Calculated properties

Crystal; Space group; Theory; Volume of the unit cell [Å³]; Number of formula units Z; Volume per atom [Å³]
W₂Mo₂SSe₇; P3m1; r2SCAN+rVV10; 243.8; 1; 20.32